Compound, Symmetry, Functional, Result
rhombohedral Ca2O16Ti7, R-3, r2SCAN shifted to the HSE06 gap, photon energy at which the direct absorption coefficient reaches 1 μm⁻¹ 4.35 eV; calculated onset–gap separation (E_onset − E_gap) 0.19 eV; photon energy at which the direct absorption coefficient reaches 10 μm⁻¹ 4.49 eV; 589 nm absorption coefficient due to k-conserving transitions 0.00 per μm; ideal PCE at 0.5 μm absorber thickness (direct transitions only) 0.0 %
CuInP2Se6, P-31c, r2SCAN+rVV10, bulk-to-shear modulus ratio 2.27; longitudinal sound velocity 3.12 km/s; speed of sound (transverse waves) 1.64 km/s; average speed of sound 1.84 km/s; θ_Debye 191 K; minimum phonon thermal conductivity 0.44 W/m-K
cubic CrIrTaTi, F-43m, r2SCAN meta-GGA, free-carrier plasma energy without interband screening 3.01 eV; lowest volume plasmon energy E_p 14.95 eV; fraction of incident sunlight absorbed by an opaque specimen 39 %; visible light transmittance of a 10 nm film 11 %; mean imaginary part of the interband dielectric function from 800 to 2500 nm 37
monoclinic LaPS4, P21/c, r2SCAN+rVV10, electron effective mass at 7° from the c axis 0.97 m₀; effective mass of electrons along the crystallographic b axis 1.1 m₀; CB effective mass m_e* at 7° from the a* direction 1.8 m₀
orthorhombic LiPbS4U, Imma, HSE06 hybrid DFT, calculated VBM–CBM gap 1.60 eV
tetragonal PdPt12Rh3, P4/mmm, r2SCAN meta-GGA, local magnetic moment on Pd 0.34 Bohr magnetons
trigonal Mn2PS6, P-31m, r2SCAN+rVV10, exfoliation energy (E_exf) 19.6 meV Å⁻²; E_exf 62 meV atom⁻¹; exfoliation energy E_exf referenced to a more stable stacking sequence 19.9 meV Å⁻²; ionisation energy of the monolayer 5.48 eV
triclinic PS2Te, P1, optB86b-vdW, direction-averaged hole mass m_h (harmonic mean) 1.044 m₀